At the DFT-r2SCAN level, AlGaSr2Si2 in Pmm2, No. 25 shows a net spin moment of 0.00 μB/atom.